Calculated properties

crystal  symmetry  system  lab value  method  calculated energy band gap [eV]
carbon  Fd-3m  r²SCAN-relaxed geometry  band gap 5.4 eV (diamond, 298 K)  an optimally tuned hybrid  5.8
GeO2  Pnma  -  GeO2 (amorphous): optical gap 5.63 eV  evGW0@r2SCAN  6.1
MgZr3  Fmmm  -  -  HSE12s  0.0
HfTaMo2C4  Cmmm  -  -  MS0  0.0
Li3AgSn2O6  P2_1  -  -  CAM-B3LYP  4.8
CuVF6  I4/mmm  -  -  HSE06 hybrid DFT  3.5
Ba2Ag8Se7  Pmn2_1  -  -  HSE06 hybrid DFT  1.3
BiVSe4  Pnna  cell parameters taken from BiTaSe4  -  DFT (PBEsol)  0.0